formula; symmetry; functional; remark; result
L10 NiFe; -; EAM (force field); -; "cell volume V 20.64 Å³; number of formula units Z 1; volume per atom 10.32 Å³"
Sr2CaCu3O6; C2/m; HSE; -; "conventional cell volume 305.3 Å³; number of atoms in the cell 24"
Y2MnTiO6; P4/mmm; GGA-PBE; -; "volume of the unit cell 113.8 Å³; number of formula units Z 1; volume per atom 11.38 Å³"
delta-WN; -; r²SCAN; -; "unit cell volume 20.32 Å³; number of atoms in the cell 2"
CuH2; P42/mnm; GGA-PBE; -; "volume of the unit cell 52.30 Å³; number of formula units Z 2; volume per atom 8.717 Å³"
Au5ZnAl2; Cmmm; SevenNet-l3i5 (machine-learned potential); doubtful: it relaxed to a cell whose proportions differ from the given one's by over 8%; "unit cell volume 270.2 Å³; number of atoms in the cell 16"
ZrO2; P42/nmc; DFT-LDA; -; "cell volume (Z = 2) 64.07 Å³; volume per atom 10.68 Å³"
Th2Ir2Pt4Ga; R-3m; r²SCAN; -; volume of the conventional unit cell (hexagonal axes, Z = 6) 1005 Å³
Li2ClBr; Amm2; AM05; -; "unit cell volume 165.7 Å³; number of formula units Z 2; volume per atom 20.71 Å³"
CuSi2; Fm-3m; GGA-PBEsol; -; "unit-cell volume 176.2 Å³; number of atoms in the cell 12"
In2AlN3; Imm2; GGA-PBEsol; -; "cell volume (Z = 2) 163.4 Å³; volume per atom 13.61 Å³"
AgInTe2; I-42d; r²SCAN+D4; -; "unit cell volume 538.4 Å³; number of formula units Z 4; volume per atom 33.65 Å³"
ZnGa2SnN4; Pmm2; r²SCAN; -; conventional cell volume (8 atoms) 99.99 Å³
Ba26TmO26N; Fm-3m; r²SCAN0; -; "conventional cell volume 4473 Å³; number of atoms in the cell 216"
Ge3PbC4; Pm; PET-OMAD-S (machine-learned potential); -; unit cell volume (8 atoms) 116.2 Å³
InAlBi2; F-43m; GGA-PBEsol; -; "conventional cell volume 2232 Å³; number of formula units Z 16"
CaAuAs; P63/mmc; SevenNet-0 (machine-learned potential); -; "volume of the unit cell 138.6 Å³; number of formula units Z 2"
Cs2Rb2Na4Se3S; I4mm; HSE; -; "unit cell volume 764.4 Å³; number of formula units Z 2; volume per atom 31.85 Å³"
RbTbSe2; R-3m; r²SCAN+rVV10; -; cell volume V (hexagonal axes, 12 atoms) 363.2 Å³
Ba3IrC; Immm; r²SCAN+rVV10; -; "cell volume V 391.0 Å³; number of atoms in the cell 10"
Gd2Cl7; P1; r²SCAN; -; cell volume V (Z = 1) 244.0 Å³
stannite Cu2ZnGeSe4; I-42m; PBE+D3; -; "unit cell volume (Z = 2) 354.1 Å³; volume per atom 22.13 Å³"
Hf2Zr3N5; R-3m; GGA-PBE; -; "unit cell volume (hexagonal axes) 359.5 Å³; number of atoms in the cell 30"
Zr2CSn MAX phase; P63/mmc; revPBE; -; unit cell volume (8 atoms) 147.3 Å³